Simulation summary

Calculations on orthorhombic BrI2Li3 in Imm2, no. 44 with DFT (r2SCAN) yield a unit cell volume of 361.4 Å³ and a number of atoms in the cell of 12.

Calculations on orthorhombic NiSi3TiZr in Amm2, no. 38 with DFT (PBEsol) yield a cell volume (Z = 2) of 177.3 Å³.

With DFT (r2SCAN), we obtain for rhombohedral Al3C2 in R-3m, no. 166 a conventional cell volume (hexagonal axes, Z = 30) of 1798 Å³.

With BLYP+D3, we obtain for monoclinic BaISe in C2/m, no. 12 a cell volume V (Z = 4) of 471.0 Å³.

With DFT (PBE), we obtain for Tl2Pb2CuO6 in I4/mmm a conventional cell volume of 341.8 Å³ and a number of formula units Z of 2.

With DFT (r2SCAN), we obtain for orthorhombic AgO3Pu in Pnma, no. 62 a conventional cell volume (Z = 4) of 279.8 Å³.

Calculations on tetragonal AlNbTa in I4mm, no. 107 with r2SCAN+SOC yield a unit cell volume of 104.1 Å³ and a number of atoms in the cell of 6.

Calculations on NaKSeO4 in I-4 with MS-B86bl yield a volume of the unit cell of 310.4 Å³ and a number of formula units Z of 2.

Calculations on Ba2MgAlBO6 in R3m with DFT (r2SCAN) yield a volume of the unit cell (hexagonal axes, 33 atoms) of 442.4 Å³.

With DFT (r2SCAN), we obtain for hexagonal Fe6LiP4 in P-6m2, no. 187 (remark: doubtful) a unit-cell volume of 128.2 Å³ and a number of atoms in the cell of 11.

With DFT (PBE), we obtain for trigonal AlGa2In3N6 in P3m1, no. 156 a unit-cell volume of 164.3 Å³, a number of formula units Z of 1 and a volume per atom of 13.69 Å³.

Calculations on Se in P3121 with DFT (LDA) yield a unit cell volume (3 atoms) of 69.05 Å³ and a volume per atom of 23.02 Å³.

Calculations on tetragonal CoInMn2N in P4/mmm, no. 123 with DFT (PBEsol) yield a cell volume (5 atoms) of 56.06 Å³.

With DFT (PBEsol), we obtain for NiCuSb2 in P-3m1 a unit cell volume (4 atoms) of 71.54 Å³ and a volume per atom of 17.88 Å³.

With DFT (PBE), we obtain for rhombohedral IrMn3N in R-3m, no. 166 (remark: not the ground state) a unit cell volume (hexagonal axes, Z = 3) of 178.2 Å³ and a volume per atom of 11.88 Å³.

Calculations on monoclinic Ge2Pt2STe in P21, no. 4 with PET-MAD-S 1.6 (machine-learned potential) yield a unit cell volume of 229.5 Å³, a number of atoms in the cell of 12 and a volume per atom of 19.12 Å³.

Calculations on rhombohedral CdHg3Te4 in R3m, no. 160 with Stillinger-Weber (force field) yield a conventional cell volume (hexagonal axes) of 810.5 Å³ and a number of formula units Z of 3.

With r2SCAN+rVV10, we obtain for triclinic C2F9N2Na2O3S2Sb5 in P-1, no. 2 a cell volume (Z = 2) of 796.0 Å³.

With hybrid DFT (HSE06), we obtain for hexagonal F6InThTl in P-6, no. 174 a conventional cell volume (9 atoms) of 161.0 Å³.

Calculations on orthorhombic germanium(IV) oxide (GeO2) in Ima2, no. 46 with PET-OMAD-S (machine-learned potential) yield a volume of the unit cell (24 atoms) of 461.9 Å³ and a volume per atom of 19.25 Å³.

Calculations on HgFeVO4 in F-43m with r2SCAN+U yield a unit-cell volume of 560.0 Å³ and a number of formula units Z of 4.

Calculations on rhombohedral F6NiW in R-3, no. 148 with HSE12s yield a unit cell volume (hexagonal axes) of 329.1 Å³, a number of formula units Z of 3 and a volume per atom of 13.71 Å³.

With DFT (PBEsol), we obtain for monoclinic Lu4O4Se4Zr in C2/m, no. 12 a cell volume of 479.7 Å³ and a number of atoms in the cell of 26.

With DFT (r2SCAN), we obtain for NaBiS2 in P-6m2 a volume of the conventional unit cell (Z = 1) of 119.2 Å³ and a volume per atom of 29.80 Å³.